interface of β-Ga₂O₃ with β-Al₁.₂₅In₀.₅Ga₀.₂₅O₃ on β-Ga₂O₃(001)
functional: a dielectric-dependent hybrid with spin–orbit coupling
electron barrier from the first layer into the second layer: 0.412 eV
calculated band gap of the first layer: 5.041 eV
calculated band gap of the second layer: 5.597 eV